Simulation summary

ZnHg2CdTeS3 [Cm]; HSE06; cell volume V 423.0 Å³; number of formula units Z 2